Simulation summary

Crystal; Symmetry; Theory; Result
antimony trioxide; Fd-3m; PBE0; volume of the unit cell (Z = 16) 1510 Å³
Ce-Sn compound CeSn; P63/mmc; HSE06; "volume of the unit cell 128.2 Å³; number of atoms in the cell 4"
Pt-Cu-Al compound PtCu2Al; Pmm2; PBEsol; "volume of the unit cell 51.66 Å³; number of formula units Z 1"
Nb-Tl compound Nb8Tl; I4/mmm; PET-OMAD-S (machine-learned potential); "volume of the unit cell (18 atoms) 326.3 Å³; volume per atom 18.13 Å³"
cubic tantalum carbide; -; r2SCAN+SOC; volume of the unit cell (8 atoms) 88.74 Å³
Na4HgAs2; R-3m; WC; volume of the unit cell (hexagonal axes, 21 atoms) 585.2 Å³
Hg3Zn4Te7; R3m; PBEsol; "volume of the unit cell (hexagonal axes) 1291 Å³; number of atoms in the cell 42; volume per atom 30.73 Å³"
magnesium gallium chromium sulfide (Mg2GaCr3S8); R-3m; r2SCAN; "volume of the unit cell (hexagonal axes) 798.8 Å³; number of formula units Z 3"